{"formula": "Sr3Pt2Ge4", "sg": "C2/m, #12", "xc": "DFT-r2SCAN", "mean Bader charge (Sr) [e]": 1.43, "mean Bader charge (Pt) [e]": -1.32, "mean Bader charge (Ge) [e]": -0.41}
{"formula": "AgZn3GaS5", "sg": "P1, #1", "xc": "DD-RSH-CAM with spin-orbit coupling", "calculated excess of the least direct gap over the band gap by DD-RSH-CAM [eV]": 0.00}
{"formula": "Rb2Ti(PO4)2", "sg": "P-3, #147", "xc": "DFT-r2SCAN", "energy above hull [meV/atom]": 1, "cohesive energy [eV/atom]": 5.44, "density [g/cm³]": 3.27}
{"formula": "C14H12O5S", "sg": "P-1", "xc": "r2SCAN+rVV10", "energy above hull [meV/atom]": 269, "cohesive energy [eV/atom]": 5.04, "density [g/cm³]": 1.54}